DFT results

formula  space group  method  N(E<sub>F</sub>) [per eV per atom]
tetragonal Ba<sub>2</sub>MgPd<sub>4</sub>Ga<sub>3</sub>  P-4m2  r²SCAN  0.50
trigonal PtTi<sub>2</sub>Te<sub>6</sub>  P-31m  r²SCAN+rVV10  0.41
monoclinic La<sub>8</sub>CoPd<sub>2</sub>  C2/m  r²SCAN  0.85
tetragonal Y<sub>2</sub>FePtC  P4/mmm  r²SCAN  0.50
tetragonal CaNi<sub>12</sub>  I4/mmm  r²SCAN  1.21
Ba6IrCu  R-3  r²SCAN  0.82
Co5Zn2GaB2  P4/mbm  r²SCAN  0.39
tetragonal VNi<sub>12</sub>Sb<sub>3</sub>  P4/mmm  r²SCAN  0.76
orthorhombic Y<sub>2</sub>CoC  Immm  r²SCAN+rVV10  0.58
orthorhombic FeRh<sub>5</sub>Ga<sub>6</sub>  Immm  r²SCAN  0.21
monoclinic Ba<sub>3</sub>Zn<sub>3</sub>Al  C2/m  r²SCAN  0.74
tetragonal La<sub>2</sub>Ni<sub>4</sub>SnSb<sub>3</sub>  P-4m2  r²SCAN  0.53
TiNb14Sn  P4/mmm  r²SCAN  1.18
antiperovskite Ti<sub>3</sub>InC  -  r²SCAN  0.63
Y8BTe4S3  R-3m  r²SCAN+rVV10  0.29
ScMgPd2Ga2  P-3m1  r²SCAN  0.44
orthorhombic Sr<sub>2</sub>MgAg<sub>3</sub>  Fmmm  r²SCAN  0.53
orthorhombic Pd<sub>14</sub>AuAl  Amm2  r²SCAN  1.15
monoclinic Sr<sub>2</sub>CaSbO<sub>6</sub>  P2<sub>1</sub>/c  r²SCAN  0.44
orthorhombic La<sub>7</sub>Ga<sub>3</sub>N<sub>2</sub>  Cmmm  r²SCAN  0.69
orthorhombic Y<sub>2</sub>PtCuAl<sub>4</sub>  Amm2  r²SCAN  0.23
DyCoGa5  P4/mmm  r²SCAN  0.25
monoclinic Sc<sub>2</sub>Rh<sub>3</sub>Ir<sub>3</sub>B<sub>4</sub>  P2/m  r²SCAN  0.28
monoclinic Sr<sub>2</sub>Ag<sub>3</sub>Al  Cm  r²SCAN  0.61
orthorhombic NiPd<sub>5</sub>Cu<sub>2</sub>  Pbam  r²SCAN  0.65
tetragonal Au<sub>2</sub>TaAl  P4mm  r²SCAN  0.25
monoclinic Au<sub>2</sub>VBr<sub>6</sub>  C2/c  r²SCAN+U+rVV10  0.30
rhombohedral LaPd<sub>4</sub>In<sub>3</sub>  R-3m  r²SCAN  0.47
monoclinic RuIrTe<sub>4</sub>  P2/m  r²SCAN  0.63
NdRuAsO  P4/nmm  r²SCAN  0.22
tetragonal NbCuGe  P4/nmm  r²SCAN  0.18
orthorhombic Y<sub>3</sub>Au<sub>4</sub>Ge<sub>2</sub>Si<sub>2</sub>  Immm  r²SCAN  0.17